Computed values

- BaMgAsH [P3m1]: r2SCAN hydrostatic bulk modulus 37.5 GPa
- HfNbTe4 [P-3m1]: r2SCAN+rVV10 hydrostatic bulk modulus 27.9 GPa
- Mg5NiCu4 [P4/mmm]: r2SCAN hydrostatic bulk modulus 79.5 GPa
- ScAlN2 [Pmc21]: r2SCAN hydrostatic bulk modulus 143 GPa